Q: What does r2SCAN+rVV10 give for (NO₂)IrF₆ (space group P2/m)?
A: The calculated lowest direct bandgap is 0.48 eV.

Q: What does HSEsol give for Cs₂HgGeTe₄ (space group I4̄2m)?
A: The calculated lowest direct bandgap is 1.65 eV and the density is 5.83 g/cm³.

Task: estimate the HSE result for sulvanite-type copper tantalum telluride.
Answer: calculated lowest direct bandgap 2.28 eV

Q: What does HSE give for KAs₄O₆F (space group P6mm)?
A: The calculated lowest direct bandgap is 4.22 eV.

Q: What does HSE give for Cs₂PoS₂ (space group Immm)?
A: The calculated lowest direct bandgap is 1.34 eV and the bandgap calculated with spin–orbit coupling (SOC) is 1.67 eV.

Q: What does GGA-PBE give for CsInO₂ (space group I4̄2d)?
A: The calculated lowest direct bandgap is 1.91 eV.

Task: estimate the HSE result for MnCr2S4 (space group C2/m).
Answer: calculated lowest direct bandgap 1.89 eV

Q: What does HSE give for IrSiS (space group P2₁/c)?
A: The calculated lowest direct bandgap is 1.94 eV.